r2SCAN+rVV10 gives Cs2Ti9Pb5Bi6 [#166] a cell volume (hexagonal axes) of 1779 Å³ and a number of atoms in the cell of 66.
HSE06 predicts that NaBeAs [#129] has a cell volume (6 atoms) of 103.4 Å³ and a volume per atom of 17.24 Å³.
SCAN+rVV10 predicts that L12 TiAl3 [#221] has a cell volume of 61.46 Å³ and a number of formula units Z of 1.
HSE06 predicts that Ta5Mn4Ni [#123] has a cell volume (10 atoms) of 141.6 Å³.
r2SCAN predicts that NbCoGa2 [#123] has a cell volume of 55.84 Å³, a number of formula units Z of 1 and a volume per atom of 13.96 Å³.
PBE gives Ca2Ni7P4 [Pmn21] a cell volume of 350.0 Å³, a number of formula units Z of 2 and a volume per atom of 13.46 Å³.
r2SCAN predicts that BaGaSi [#47] has a cell volume of 160.4 Å³ and a number of formula units Z of 2.
PBEsol predicts that Zn2AuAlS4 [#121] has a cell volume (16 atoms) of 317.0 Å³ and a volume per atom of 19.81 Å³.
r2SCAN predicts that Nb3Ge2 [#127] has a cell volume of 167.3 Å³ and a number of atoms in the cell of 10.
HSE06 gives Mg3Cd5C4 [P-43m] a cell volume (12 atoms) of 181.4 Å³ and a volume per atom of 15.11 Å³.
MACE-MPA-0 (machine-learned potential) gives MnGe [#198] a cell volume of 107.5 Å³ and a number of atoms in the cell of 8.
PBEsol+U predicts that Mg3Zn2O5 [#139] has a cell volume of 185.0 Å³, a number of atoms in the cell of 20 and a volume per atom of 9.248 Å³.